Computed values

| Crystal | Space group | Method | ΔH$_{mix}$ relative to GaAl$_3$As$_2$Sb$_2$ (Cm) and GaAl$_3$As$_2$Bi$_2$ (Cm) [meV/atom] |
|---|---|---|---|
| monoclinic GaAl$_3$As$_2$BiSb | Cm | HSE06 | 1.695 |